Calculated properties

1. CrO(PO4) (P4/n): HSE06 calculated least direct gap 3.41 eV
2. Na₃SbO₄ (P2/c): HSE06 calculated band gap 4.15 eV
3. KCoHfSe₃ (potassium cobalt hafnium selenide) (P2₁/m): r²SCAN quadrupole coupling size (Co) 26.1 MHz, highest NQR line (Co) 5.59 MHz, field gradient Vzz (Hf) -4.76 ×10²¹ V/m², field gradient's asymmetry (Hf) 0.49, quadrupole coupling size (Hf) 388 MHz, highest NQR line (Hf) 81.1 MHz
4. TiAgCu₄ intermetallic (F-43m), shear strain of +1.5% between the [001] and [110] directions: TM density of states within about 0.2 eV of the Fermi level 0.682 states/eV per atom
5. GaCuI₃Br (P1): r²SCAN+SOC valence split off energy 0.31 eV, valence spin splitting 8 meV, valence spin splitting coefficient α 0.18 eV Å, conduction spin splitting 8 meV, conduction spin splitting coefficient α 0.21 eV Å
6. CdIn4P4S (R3m), at 600 K: r²SCAN+rVV10 frequency below which heat is carried in 100 nm grains (50%) 63 cm-1, frequency below which heat is carried in 100 nm grains (90%) 118 cm-1
7. Ca4GeP4 (P42/nmc), at 300 K: r²SCAN frequency below which heat is carried in 100 nm grains (50%) 68 cm-1, frequency below which heat is carried in 100 nm grains (90%) 172 cm-1
8. Ti₄₅Se₁₆ (titanium selenide) (C2/m): r²SCAN (remark: metallic, and in good metals electrons carry most of the heat) bulk over shear modulus 1.84, longitudinal sound speed 6.26 km/s, transverse sound speed 3.52 km/s, mean sound speed 3.91 km/s, Debye temperature 458 K, minimum lattice thermal conductivity 1.1 W/(m K)
9. Mg8Cu2Zn (Immm): r²SCAN unscreened plasma energy of free electrons 5.74 eV, least unscreened plasma energy over polarisations 5.21 eV, lowest plasmon 11.69 eV, plasmonic quality −ε1/ε2 at 633 nm 1.1, sunlight absorbed by an opaque piece 21 %, daylight through a 10 nm film 16 %
10. Y₃Mg₄Cu₄ intermetallic (Immm): r²SCAN absorption of a small sphere in water (400 to 700 nm) 28 μm²/μm³, absorption of a small sphere in water (700 to 1350 nm) 4.8 μm²/μm³
11. La₂Ni₆Al intermetallic (P-3m1): r²SCAN states at the Fermi level 0.33 per eV per atom
12. Ir₅Au intermetallic (P4/mmm): HSE06 density of states within about 0.2 eV of the Fermi level 0.688 states/eV per atom
13. CuB2O4 (Pbam): r²SCAN+U+rVV10 density 3.49 g/cm³, energy above competing phases 152 meV/atom; vs observed: CuB2O4 (I-42d): density = 3.86 g/cm³ (powder)
14. Ba4Y2Cu5PdO14 (Pmmm): r²SCAN volume 13.4 Å³/atom
15. Pb₈Si₇C (R3m), at the lattice parameters of Sn₈Si₇C: r²SCAN density of states within about 0.4 eV of the Fermi level 0.173 states/eV per atom
16. hexagonal Ti (0001) deposited on trigonal CaI₂ (0001), lattice match 2: r²SCAN+rVV10 with HSE06 band edges (remark: this method failed a lab check: a barrier's change between two metals on one substrate) electron barrier 0.939 eV, hole barrier 3.34 eV
17. Sr₂PO₃N (Pnma): r²SCAN mean electron effective mass 0.51 m_e
18. La₂Cu₂GeSn(11-20) surface (P-6m2), d_slab = 6.6 Å: r²SCAN density of states within about 0.2 eV of the Fermi level 0.755 states/eV per atom
19. ZnAgLiGeTe₄ (I-4): HSE06 (remark: doubtful) mean electron effective mass 0.25 m_e
20. Mg₂NbPd₈ intermetallic (C2/m): r²SCAN reflectance (450 nm) 64 %, reflectance (550 nm) 65 %, reflectance (633 nm) 62 %, reflectance (650 nm) 62 %
21. ZrSrGe₂O₇ (C2): r²SCAN strongest Raman line 517 cm-1, strongest Raman line percent of area 14, strongest Raman line efficiency 47 ×10⁻⁹ per cm per sr, total Raman efficiency 340 ×10⁻⁹ per cm per sr, mean electronic permittivity 3.43
22. Gd₂Si₂O₇ (P4₁2₁2), calculated at 600 K: r²SCAN median free path (heat carriers) 19 nm, median speed (heat carriers) 2.6 km/s, median lifetime (heat carriers) 5.9 ps
23. Ba₁₁Fe₆O₃₈As₈ (R-3m): r²SCAN+U formation energy -2.26 eV/atom
24. InAl₄S₇ (indium aluminum sulfide) (Pmn2₁), calculated at 600 K: r²SCAN median free path (heat carriers) 39 nm, median speed (heat carriers) 2.1 km/s, median lifetime (heat carriers) 16 ps